hybrid DFT (HSE06) gives PuBr2F4 (P-1) a computed energy gap for one spin direction of 1.93 eV. DFT (r2SCAN) gives Ti2FeNiPt2Ga2 (P-4m2) a titanium electric field gradient (Vzz) of -0.81 ×10²¹ V/m², a Ti quadrupolar asymmetry parameter ηQ of 0.89, a Ti quadrupolar coupling constant CQ (absolute value) of 4.84 MHz, a frequency of the uppermost Ti NQR line of 0.948 MHz, an iron electric field gradient (Vzz) of 0.21 ×10²¹ V/m² and a Fe quadrupolar asymmetry parameter ηQ of 0.00. DFT (r2SCAN) gives Y2BiRuO8 (Cmmm) a number of 4d electrons per ruthenium atom in filled states of 5.6, an occupied Ru 4d band centre relative to the VBM of -4.02 eV, a number of 2p electrons per oxygen atom in filled states of 4.9 and an occupied O 2p band centre relative to the VBM of -2.84 eV. r2SCAN+rVV10 gives an Al (111) (Fm-3m)/K2Te (111) (Fm-3m) junction a minimum distance across the interface d_min of 2.80 angstrom and an interface dipole barrier of 1.81 eV. hybrid DFT (HSE06) gives the (0001) facet of Rb3Er(PO4)2 (P-3m1) (terminated by half a layer of Rb, with O beneath, from the bulk band edges) (remark: 4f levels left out) a surface electron affinity χ of -0.60 eV. DFT (r2SCAN) gives the (01-12) surface of KIn3Cr2O8(OH)6 (R-3m) (ending in 2 O over 2 H, KIn, 2 H, 2 O, O, 2 O, O and CrH, from the bulk band edges) an E_vac − E_VBM of 7.79 eV. r2SCAN+U predicts that Y2AlCrO6 (P2_1/c) has an electron density-of-states effective mass of 5.5 mₑ, an effective density of states in the conduction band at room temperature of 3.3e+20 cm⁻³, a gap to the next-higher conduction band in the same spin channel of 0.00 eV, an effective hole mass of 5.8 mₑ, a density-of-states mass md* for holes of 5.1 mₑ and a valence-band effective DOS at room temperature of 2.9e+20 cm⁻³. LAK gives Be2GaSi2N5 (Cc) a net magnetization of 0.00 μB per atom. B3LYP predicts that AuGa2 (Fm-3m) has an elastic stiffness constant C33 of 66.6 GPa, an elastic stiffness constant C44 of 20.4 GPa and an elastic stiffness constant C66 of 20.4 GPa. DFT (r2SCAN) gives FrAlO2 (Fd-3m) a V/N of 17.2 Å³/atom. DFT (r2SCAN) gives Er3Pt2Ga9 (Immm) a second-order elastic constant C44 of 74.8 GPa, a second-order elastic constant C55 of 83.4 GPa and a second-order elastic constant C66 of 37.4 GPa. DFT (PBEsol) gives In3GaP3As (Cm) (under biaxial strain of -2.4% in the (001) plane) a lowest zone-centre optic mode frequency (negative when imaginary) of 41.43 cm^-1. DFT (r2SCAN) predicts that Li7NbO6 (R3) (remark: signs depend on the cell's orientation) has a d11 of 3.6 pC/N, a d14 of 1.5 pC/N, a d15 of -5.7 pC/N, a d22 of -4.9 pC/N, a d31 of -0.3 pC/N and a d33 of 0.1 pC/N. r2SCAN+rVV10 predicts that CuC3N3H5SBr (P21/c) has a density ρ of 2.51 g/cc, a formation energy with respect to competing phases of 227 meV/atom and an atomisation energy per atom of 4.25 eV per atom. DFT (r2SCAN) predicts that LaPdAl5 (P4/mmm) has a dNN(Pd–Al) of 2.59 angstrom, a minimum Al–Al interatomic distance of 2.74 angstrom and a dNN(La–Al) of 3.09 angstrom. HSE06+BSE predicts that Na2TlNbO4 (I-42m) (under biaxial strain of -1% in the (110) plane) has an exciton binding energy (lowest direct state) of 0.638 eV, a spectral position of the lowest-energy bright exciton of 4.083 eV and a refractive index at 589 nm including excitonic effects of 2.180. r2SCAN+rVV10 with HSE06 band edges predicts that Cmcm BaZnOS(001) on Pmn21 Cu2CdSiSe4(010) has a band offset VBM(film) − VBM(substrate) of 0.09 eV and a band offset CBM(film) − CBM(substrate) of 1.90 eV. DFT (r2SCAN) gives Mg6PdSn2 (P-62m) a bulk modulus K of 52 GPa. r2SCAN+rVV10 predicts that Lu3Ru2Cd (P4/mmm) (face: (0 0 1)) has an E_surf of the energetically most favourable (001) termination of 1.04 J m⁻² and a work function Φ of the (001) surface (lowest-energy termination) of 2.95 eV. DFT-LDA gives BaV2P2 (I4/mmm) a density of states within about 0.2 eV of the Fermi energy of 0.629 states/eV per atom. r2SCAN+D3(BJ)-ATM gives a V(As)[0] center (site 3 of 4) in In2PAs (P3m1) (48 atoms per supercell, pure elements as reference) (remark: doubtful) a formation enthalpy of 2.89 eV. hybrid DFT (HSE06) predicts that Hg2SeTe (P-4m2) (P-4m2 chemical order, 67% hetero-pairs) (remark: doubtful: it includes the strain energy of another functional's geometry) has a configurational energy relative to the ordered P-4m2 structure containing 33% unlike pairs of 2.701 meV/atom. hybrid DFT (HSE06) predicts that AlRuGa (Pmmm) has a bulk modulus K of 148 GPa. DFT (r2SCAN) predicts that InGaO2 (R-3m) (at 600 K) has a 50% thermal conductivity accumulation frequency of 90 cm^-1 and a 90% thermal conductivity accumulation frequency of 252 cm^-1.